First-principles data

Task: estimate the r2SCAN+rVV10 result for W₃Te₂Se₄ (P3m1).
Answer: rate of change of the band gap with pressure 56.2 meV/GPa, calculated dE_g/d ln V -1.90 eV, calculated change in the smallest direct energy gap per unit volumetric strain -1.90 eV and bulk modulus −V(∂P/∂V) 33.8 GPa

Task: estimate the r2SCAN+rVV10 result for Ba2MgSbAs (Cmc21).
Answer: rate of change of the band gap with pressure -49.8 meV/GPa, calculated dE_g/d ln V 1.63 eV, calculated change in the smallest direct energy gap per unit volumetric strain 0.96 eV and bulk modulus −V(∂P/∂V) 32.7 GPa

Task: estimate the r2SCAN+U result for BiCrF₆ (R-3).
Answer: rate of change of the band gap with pressure -15.1 meV/GPa, calculated dE_g/d ln V 0.26 eV, calculated change in the smallest direct energy gap per unit volumetric strain -0.46 eV, volume scaling exponent of the magnetic moment 0.00 and bulk modulus −V(∂P/∂V) 17.3 GPa

Q: What does r2SCAN+rVV10 give for BaAu₂GeTe₂Se₂ (C2)?
A: The rate of change of the band gap with pressure is -85.3 meV/GPa, the calculated dE_g/d ln V is 2.35 eV and the bulk modulus −V(∂P/∂V) is 27.5 GPa.

Task: estimate the r2SCAN meta-GGA result for ZnSbF₇ (Imma).
Answer: rate of change of the band gap with pressure -121 meV/GPa, calculated dE_g/d ln V 0.97 eV, calculated change in the smallest direct energy gap per unit volumetric strain 0.97 eV and bulk modulus −V(∂P/∂V) 8.0 GPa

Q: What does r2SCAN meta-GGA give for SrBiO₂Br (Cmcm)?
A: The rate of change of the band gap with pressure is -13.8 meV/GPa, the calculated dE_g/d ln V is 0.53 eV, the calculated change in the smallest direct energy gap per unit volumetric strain is -2.05 eV and the bulk modulus −V(∂P/∂V) is 38.3 GPa.

Q: What does r2SCAN+rVV10 give for C₁₄H₂₄AuKN₂O₆S₂ (P-1)?
A: The rate of change of the band gap with pressure is 23.3 meV/GPa, the calculated dE_g/d ln V is -0.28 eV, the calculated change in the smallest direct energy gap per unit volumetric strain is -0.46 eV and the bulk modulus −V(∂P/∂V) is 12.1 GPa.

Task: estimate the r2SCAN meta-GGA result for ZnIrSbO₆ (P4₂nm).
Answer: rate of change of the band gap with pressure -5.9 meV/GPa, calculated dE_g/d ln V 1.23 eV, calculated change in the smallest direct energy gap per unit volumetric strain 1.14 eV, volume scaling exponent of the magnetic moment 0.21 and bulk modulus −V(∂P/∂V) 208 GPa